Crystal  Space group  System  Theory  Longest Ta–X distance (X = first-shell neighbor) [Å]  εzz (z normal to the (100) plane) [%]
Pt2TaS3Se3  Cm  +3.6% biaxial strain in the (100) plane  r²SCAN+D3(BJ)  3.049  -4.052